## Li₂Ga (space group Cmcm)
DFT-r2SCAN results
net moment per formula unit: 0.00 μB

## LaNiIn (space group C2/m)
DFT-r2SCAN results
net moment per formula unit: 0.00 μB